When Ta5NbB4 (P4/m) is calculated with PET-OMat-S (machine-learned potential), the unit-cell volume is 127.5 Å³ and the number of formula units Z is 1.

We ran r2SCAN+rVV10 on monoclinic In2 Pd1 Pt1 Rh2 Sb2 (Pm) and found that its unit-cell volume (Z = 1) is 149.9 Å³ and its volume per atom is 18.74 Å³.